Computed values

| crystal | symmetry | method | splitting between the top valence band and the next same-spin band [eV] |
|---|---|---|---|
| CsCdCrCl6 | P312 | r2SCAN+U+rVV10 | 0.01 |